First-principles data

r2SCAN meta-GGA run on Y5Bi in Cmmm finished: ΔHf = -0.25 eV per atom
r2SCAN meta-GGA run on Nb2RhIr9 in P4/mmm finished: colour parameter L* = 85, CIE 1976 a* coordinate = -1, b* coordinate in CIELAB colour space = 1, metric chroma C*ab = 2